Computed values

copper zinc ruthenium oxide CuZnRuO4 (Imma, #74) by r2SCAN+U => valence band edge splitting ΔEv between spin channels 0.25 eV, opposite-spin conduction band edge above the CBM 0.67 eV